DFT results

Compound	Space group	Theory	Result
calcite-type ScBO₃	R3̄c, No. 167	DFT (PBEsol)	unit cell volume (hexagonal axes) 298.0 Å³; number of formula units Z 6
C15 ScAl₂	Fd3̄m, No. 227	DFT (PBEsol)	unit cell volume (Z = 8) 426.5 Å³
MnCoSi₂	P2₁, No. 4	DFT (PBEsol)	unit cell volume (8 atoms) 86.80 Å³
C₆H₉BBr₃P	P2₁/c, No. 14	r2SCAN+rVV10	unit cell volume 1090 Å³; number of atoms in the cell 80